Calculated properties

[r²SCAN] MgRu4Sc3 (No. 166): Im ε_inter at ħω = 3 eV = 12, Im ε_inter at ħω = 5 eV = 12
[r²SCAN] N14O8Si15 (No. 7): net magnetic moment μ = 0.0 μ_B/atom